Simulation summary

crystal & space group & method & remark & magnetic moment per formula unit [μB] \\
\hline
Cs4K2Ni2O5 & C2/m & PBE+U & - & 0.00 \\
PbGaCl3 & R3c & optB86b-vdW & - & 0.00 \\
Tl2SeO3 & P-3 & r2SCAN+rVV10 & - & 0.00 \\
Li24Nb7WO32 & Cm & r²SCAN & the magnetic order is undecided & 1.00 \\
In2SnTe & I-42d & r2SCAN+rVV10 & - & 0.00 \\
CaU3Ti8O24 & P-1 & r2SCAN+U & - & 4.00 \\
Mn2PtNi5 & Pmmm & WC & another spin order may be lower & 8.83 \\
Mg2Cr2VO2(PO4)3 & P1 & r2SCAN+U & the magnetic order is undecided & 0.00 \\
Mn5SbO12 & C2/m & PBE+D3(BJ) & another spin order may be lower & 14.00 \\
CsKMnF6 & F-43m & PBE0 & another spin order may be lower & 3.00 \\
Cs2MgHg2Te4 & Ibam & r²SCAN & - & 0.00 \\
Ag2InGaTe4 & I-4 & r²SCAN & - & 0.00 \\
K3SiTe3 & C2/m & r2SCAN+rVV10 & - & 0.00 \\
MnPt & P4/mmm & AM05 & in its own antiferromagnetic order & 0.00 \\
CaNi4In & F-43m & r²SCAN & the magnetic order is undecided & 0.63 \\
NaTi2TaC2O2 & R-3m & r²SCAN & - & 0.00 \\
NbMo2GaB4 & Pmmm & r²SCAN & - & 0.00 \\
NpOs2Si2 & I4/mmm & r2SCAN+SOC & - & 3.22 \\
NaSbO3 & Im-3 & r²SCAN & - & 0.00 \\
NiRhAgCu3 & I4/mmm & HSE06 & another spin order may be lower & 0.78 \\
SrMn3Sn4O12 & Im-3 & PBE+U & another spin order may be lower & 5.0 \\
Cu3NbSe4 & I-42m & r2SCAN+rVV10 & - & 0.00 \\
Mn4Co5Ga & P4/mmm & r²SCAN & - & 0.00 \\
Ca3P2 & Pnma & r²SCAN & - & 0.00 \\
LiMgAg2 & Fm-3m & r²SCAN & - & 0.00 \\
AcCBr & C2/m & r2SCAN+D4 & - & 0.00 \\
CuNiPdSe4 & Imma & r²SCAN & - & 0.95 \\
NiGe2F6 & C2/m & LDA & another spin order may be lower & 2.00 \\
Nb2Rh2B3 & Cmcm & r²SCAN & - & 0.00 \\
NaReO3 & P2_1/c & r²SCAN & the magnetic order is undecided & 0.49 \\
half-Heusler TiPdSn & - & r2SCAN+rVV10 & - & 0.00 \\
CuTaS3 & Pnma & r2SCAN+rVV10 & - & 0.00 \\